Within r2SCAN meta-GGA, intermetallic Sc₃Ru₂PdIn₃ in P6̄2m is found to have an average Bader charge of Sc of 1.53 e, an average Bader charge of Ru of -1.58 e, an average Bader charge of Pd of -1.13 e and an average Bader charge of In of -0.10 e. Within r2SCAN meta-GGA, intermetallic ErAgPb in P6̄2m is found to have an average Bader charge of Er of 1.55 e, an average Bader charge of Ag of -0.45 e and an average Bader charge of Pb of -1.10 e. C₈H₁₀FN₃O₅ in P2₁ was studied in r2SCAN+rVV10, where its average Bader charge of C equals 0.88 e, its average Bader charge of H equals 0.24 e, its average Bader charge of O equals -1.19 e, its average Bader charge of N equals -0.94 e and its average Bader charge of F equals -0.68 e. intermetallic Zr₁₁Co₄Zn₉ in Cmmm was studied in r2SCAN meta-GGA, where its average Bader charge of Zr equals 1.24 e, its average Bader charge of Co equals -1.44 e and its average Bader charge of Zn equals -0.87 e. Within r2SCAN meta-GGA, Ca₂CuRhO₆ (calcium copper rhodium oxide) in P2₁/c is found to have an average Bader charge of Ca of 1.61 e, an average Bader charge of Cu of 1.39 e, an average Bader charge of Rh of 1.82 e and an average Bader charge of O of -1.07 e. sodium scandium diphosphate in P2₁/c was studied in r2SCAN meta-GGA, where its average Bader charge of Na equals 0.91 e, its average Bader charge of Sc equals 2.23 e, its average Bader charge of P equals 3.89 e and its average Bader charge of O equals -1.56 e. Within r2SCAN meta-GGA, intermetallic Hf₄Mn₃Rh in P2/m is found to have an average Bader charge of Hf of 1.03 e, an average Bader charge of Mn of -0.76 e and an average Bader charge of Rh of -1.85 e. Within r2SCAN meta-GGA, ScPd2Au in Pmmn is found to have an average Bader charge of Sc of 1.69 e, an average Bader charge of Pd of -0.50 e and an average Bader charge of Au of -0.69 e. Within r2SCAN+rVV10, Ba₂GeTe₅ in Pnma is found to have an average Bader charge of Ba of 1.40 e, an average Bader charge of Ge of 0.43 e and an average Bader charge of Te of -0.64 e. Within r2SCAN meta-GGA, intermetallic CaIr₃Sn₇ in R3̄c is found to have an average Bader charge of Ca of 1.45 e, an average Bader charge of Ir of -1.33 e and an average Bader charge of Sn of 0.36 e. Within r2SCAN meta-GGA, AlZn₂Ir₂NiTi₃ in Amm2 is found to have an average Bader charge of Ti of 1.46 e, an average Bader charge of Ni of -1.54 e, an average Bader charge of Ir of -2.15 e, an average Bader charge of Zn of -0.09 e and an average Bader charge of Al of 1.64 e. ordered VGa₀.₂₅Al₀.₇₅ in C2/m was studied in r2SCAN meta-GGA, where its average Bader charge of V equals 0.34 e, its average Bader charge of Ga equals -1.19 e and its average Bader charge of Al equals -0.06 e. Within r2SCAN+rVV10, Ag5Te2Se2 in C2/m is found to have an average Bader charge of Ag of 0.26 e, an average Bader charge of Te of -0.08 e and an average Bader charge of Se of -0.56 e. Within r2SCAN meta-GGA, Ti2TaAl in Cmcm is found to have an average Bader charge of Ti of 0.88 e, an average Bader charge of Ta of -0.96 e and an average Bader charge of Al of -0.81 e. Within r2SCAN meta-GGA, intermetallic MnPdPtCu in F4̄3m is found to have an average Bader charge of Mn of 1.00 e, an average Bader charge of Pd of -0.38 e, an average Bader charge of Pt of -0.88 e and an average Bader charge of Cu of 0.26 e. C₇H₇AsO₄ in P2₁/c was studied in r2SCAN+rVV10, where its average Bader charge of C equals 0.16 e, its average Bader charge of H equals 0.32 e, its average Bader charge of As equals 1.52 e and its average Bader charge of O equals -1.23 e. RhIr₂Si₂ (rhodium iridium silicide) in P3̄m1 was studied in r2SCAN meta-GGA, where its average Bader charge of Rh equals -0.49 e, its average Bader charge of Ir equals -1.29 e and its average Bader charge of Si equals 1.53 e. Within r2SCAN meta-GGA, intermetallic CaPd₂In₅ in Immm is found to have an average Bader charge of Ca of 1.45 e, an average Bader charge of Pd of -1.03 e and an average Bader charge of In of 0.12 e. intermetallic Zr₂Ni₆Al in P3̄m1 was studied in r2SCAN meta-GGA, where its average Bader charge of Zr equals 1.64 e, its average Bader charge of Ni equals -0.84 e and its average Bader charge of Al equals 1.75 e. intermetallic AgAu₄Sn in C2/m was studied in r2SCAN meta-GGA, where its average Bader charge of Ag equals 0.22 e, its average Bader charge of Au equals -0.26 e and its average Bader charge of Sn equals 0.82 e. Within r2SCAN meta-GGA, Ca₂MgBiN (calcium magnesium bismuth nitride) in P4/mmm is found to have an average Bader charge of Ca of 1.38 e, an average Bader charge of Mg of 1.59 e, an average Bader charge of Bi of -2.10 e and an average Bader charge of N of -2.25 e. Within r2SCAN meta-GGA, Y₂O₄ in C2/m is found to have an average Bader charge of Y of 2.24 e and an average Bader charge of O of -1.12 e. Within r2SCAN meta-GGA, intermetallic Sc₂NiCu in Fm3̄m is found to have an average Bader charge of Sc of 1.49 e, an average Bader charge of Ni of -1.62 e and an average Bader charge of Cu of -1.36 e. Na2Ca3PaS6 in C2/m was studied in r2SCAN meta-GGA, where its average Bader charge of Na equals 0.86 e, its average Bader charge of Ca equals 1.52 e, its average Bader charge of Pa equals 2.25 e and its average Bader charge of S equals -1.42 e.